DFT results

TaPt₅ intermetallic (#12), +3% (001) biaxial strain, out-of-plane dimension fixed / EAM (force field) / lowest optical phonon at the zone centre (negative if imaginary) 45.87 cm⁻¹
PdInBi3 (C2/m) / r2SCAN+rVV10 / resistivity times mean free path along worst axis 27.0 ×10⁻¹⁶ Ω m²
P-6m2 TaN(11-20) on Fm-3m Ag(111), fit 2 / r2SCAN+rVV10 / work of separation 2.34 J/m² / shortest distance across 2.87 Å / contact potential 0.0838 eV
Ga₂GeTe (#122), calculated at 300 K / r2SCAN+rVV10 / lattice thermal conductivity 11 W/(m K) / isotopically pure lattice thermal conductivity 11 W/(m K) / lattice thermal conductivity in 100 nm grains 5.2 W/(m K) / lattice thermal diffusivity 7.0 mm²/s / isochoric heat capacity 1.50 MJ/(m³ K) / heat capacity weighted anharmonic linewidth percent of frequency 0.90
GaP (110) [F4̄3m]/LaN (100) [Fm3̄m] interface / r2SCAN+rVV10 with HSE06 band edges / valence offset (film less substrate) -0.02 eV / conduction offset (film less substrate) 1.55 eV
amorphous Hf55Lu34Al11 oxide / r2SCAN+rVV10 (remark: a learned potential made the glass; this method failed its lab check; its conductivities tend to be low) / Allen-Feldman thermal conductivity (600 K) 0.880 W/(m K)
BaMnO₂Se (#63) / r²SCAN / net moment 0.00 μB per atom
BeO (101̄0) [P6₃mc]/MgSe (100) [Fm3̄m] interface / r2SCAN+rVV10 with HSE06 band edges / valence offset (film less substrate) -3.45 eV / conduction offset (film less substrate) 3.60 eV